First-principles data

* LiAgYCl5 in C2/c: r²SCAN+SOC hole-band spin splitting 0.00 meV, k-linear spin-splitting coefficient of the valence band 0.00 eV Å, conduction-band spin splitting Δc 0.00 meV, CB spin-splitting coefficient α 0.00 eV Å
* D022 Al₃Ta: r²SCAN-L density of states N(E) averaged over approximately EF ± 0.4 eV 0.172 states/eV per atom